DFT results

P vacancy in MgSiP2 (Pna21) (site 4a at 0.1 0.15 0.4) was studied in r²SCAN with HSE06 band edges (remark: further charges may be stable), where its E_ZPL (electron capture, initial charge +1) equals 1.37 eV, its lattice reorganization energy λ (e⁻ capture, initial q = +1) equals 0.28 eV, its mean phonon energy ħω for electron capture at q = +1 equals 34 meV, its lower bound on the Huang–Rhys factor S for electron capture in charge state +1 equals 8.1, its classical ΔE_b for nonradiative electron capture at charge +1 equals 1.05 eV and its photoluminescence peak energy for radiative recombination of a conduction-band electron with the defect in charge state +1 equals 1.09 eV.

Within r²SCAN+rVV10, C22H32F12N8P2Pd (P-1) is found to have a zz component of the P electric-field-gradient tensor in its principal axis system of 0.21 ×10²¹ V/m² and a quadrupole asymmetry parameter for phosphorus of 0.91.

Within DFT (r2SCAN), Ca2InSi2 (Cmmm) is found to have a ΔH_f of -0.50 eV/atom.

Within HSE06+D3, CuCN (P6mm) (cell parameters taken from AuCN) (remark: without LO-TO splitting) is found to have a top zone-centre optical mode of 2240 cm⁻¹.